r2SCAN+rVV10 run on V3Sn (110) on SnO2 (110), coincidence cell 2 (remark: this method failed a lab check: work of separation) finished: W_sep = 3.21 J/m2